With PBE, we obtain for EuGe2 (space group P-3m1) a cell volume V (Z = 1) of 71.94 Å³ and a volume per atom of 23.98 Å³.
With r2SCAN, we obtain for RhSr2 (space group Fm-3m, #225) a unit cell volume (12 atoms) of 388.3 Å³.
With PBEsol, we obtain for tetragonal silicon disulfide (space group I-42d, #122) a volume of the unit cell of 260.0 Å³, a number of atoms in the cell of 12 and a volume per atom of 21.66 Å³.
Calculations on Cs2Cu2S4Th (space group Pnnm, #58) with HSE06 yield a unit-cell volume of 558.5 Å³ and a number of atoms in the cell of 18.
Calculations on zinc oxide (space group F-43m, #216) with r2SCAN yield a volume of the unit cell of 94.72 Å³ and a number of formula units Z of 4.
Calculations on CO5PuRb (space group P63/mmc, #194) with MACE-MPA-0 (machine-learned potential) yield a volume of the conventional unit cell of 263.8 Å³, a number of formula units Z of 2 and a volume per atom of 16.49 Å³.
Calculations on CuS2Y (space group P2/m, #10) with r2SCAN yield a unit cell volume (Z = 2) of 163.4 Å³ and a volume per atom of 20.43 Å³.
With PBE, we obtain for Ge5Si (space group P3m1, #156) a volume of the conventional unit cell (Z = 1) of 139.8 Å³.
Calculations on LiNaO (space group P63/mmc, #194) with r2SCAN yield a cell volume V of 61.92 Å³ and a number of atoms in the cell of 6.
Calculations on CuO7V2Zn (space group C2, #5) with r2SCAN yield a unit cell volume (44 atoms) of 580.8 Å³ and a volume per atom of 13.20 Å³.
With LDA, we obtain for CsTlSnCl5Br (space group Imm2) a volume of the unit cell (Z = 2) of 484.3 Å³ and a volume per atom of 26.90 Å³.
Calculations on BaCr4InO7 (space group F-43m) with r2SCAN yield a cell volume V of 695.3 Å³, a number of atoms in the cell of 52 and a volume per atom of 13.37 Å³.
With r2SCAN, we obtain for IrCo5Ag2 (space group Amm2) a volume of the unit cell (16 atoms) of 209.5 Å³.
With r2SCAN, we obtain for Cu3Mg2Y3 (space group P63/mcm, #193) a cell volume V (Z = 2) of 340.3 Å³.
Calculations on InPt4 (space group I4/m, #87) with r2SCAN yield a cell volume V of 161.0 Å³ and a number of atoms in the cell of 10.
With r2SCAN, we obtain for Ca2O6TaTm (space group P21/c, #14) a unit cell volume of 256.4 Å³ and a number of atoms in the cell of 20.
Calculations on NbTiRu2O8 (space group P2/m) with PBE yield a unit-cell volume of 133.6 Å³ and a number of atoms in the cell of 12.
With PET-OMat-S (machine-learned potential), we obtain for Mn6PtNi5 (space group P2/m) a unit cell volume of 154.0 Å³, a number of formula units Z of 1 and a volume per atom of 12.84 Å³.
With r2SCAN+rVV10, we obtain for RhSBr (space group C2/m) a cell volume V (12 atoms) of 254.4 Å³.
With r2SCAN+U, we obtain for Na2Ni3O5 (space group C2/m, #12) a volume of the conventional unit cell (Z = 6) of 586.2 Å³.
With r2SCAN+rVV10, we obtain for CoGe2IrLa (space group I-4m2, #119) a unit cell volume of 177.5 Å³ and a number of atoms in the cell of 10.
Calculations on BHf4N3 (space group Pm-3m, #221) with vdW-DF3-opt1 yield a cell volume V of 95.34 Å³ and a number of formula units Z of 1.
Calculations on Cd4MgSeTe4 (space group Imm2, #44) with PBEsol yield a volume of the conventional unit cell of 651.2 Å³ and a number of atoms in the cell of 20.
With PBEsol, we obtain for Fe3Mn2NiPt6 (space group C2/m, #12) (remark: not the ground state) a volume of the conventional unit cell (24 atoms) of 325.5 Å³.